DFT results

optB88-vdW predicts that InF3 (R-3c) (-1.5% biaxial strain in the (0001) plane) has an energy difference ΔE with respect to the unstrained lattice of 1.173 meV atom⁻¹ and a mean in-plane stress σ∥ (positive = tensile) of -0.899 GPa. PET-MAD-S 1.6 (machine-learned potential) gives ZnTe (P6422) (-2.4% uniaxial strain along [1-100], other dimensions held) an energy difference ΔE with respect to the unstrained lattice of 4.508 meV atom⁻¹ and an applied uniaxial stress (σ > 0 for tension) of -2.322 GPa. DFT-PBEsol gives monoclinic La3NOS2 (C2/m) (+0.75% shear strain between [100] and [010]) an energy difference ΔE with respect to the unstrained lattice of 0.158 meV atom⁻¹ and a σ_shear of 0.315 GPa. EAM (force field) gives orthorhombic Ag5Cu (Cmmm) (+1.5% biaxial strain in the (001) plane) an energy difference ΔE with respect to the unstrained lattice of 1.539 meV atom⁻¹ and a mean in-plane stress σ∥ (positive = tensile) of 0.949 GPa. DFT-PBEsol gives orthorhombic Zn6Au2CuNb3 (Cmmm) (-3.6% uniaxial strain along [010]) (remark: doubtful) an energy difference ΔE with respect to the unstrained lattice of 5.346 meV atom⁻¹. DFT-PBEsol predicts that zinc-blende InSb (-0.8% biaxial strain in the (110) plane) has an energy difference ΔE with respect to the unstrained lattice of 1.501 meV atom⁻¹ and a mean in-plane stress σ∥ (positive = tensile) of -0.669 GPa. AM05 gives pyrite-type ZnO2 (+3% biaxial strain in the (001) plane) an energy difference ΔE with respect to the unstrained lattice of 12.45 meV atom⁻¹ and a mean in-plane stress σ∥ (positive = tensile) of 6.104 GPa. EAM (force field) gives cubic CoFeTaTi (F-43m) (-3% biaxial strain in the (001) plane) an energy difference ΔE with respect to the unstrained lattice of 3.393 meV atom⁻¹ and a mean in-plane stress σ∥ (positive = tensile) of -0.961 GPa.